Crystal; Space group; Functional; Remark; Heat of formation [eV atom⁻¹]
AgCo2AlTe4; I-42m; r²SCAN; "not the ground state; doubtful"; 0.02
ZrCoIrIn; F-43m; r²SCAN; -; -0.56
HfSe6SnTa; P3m1, #156; vdW-DF-cx; -; -0.80
Sr47Mg23Al2P48; Pm; LAK; -; -1.14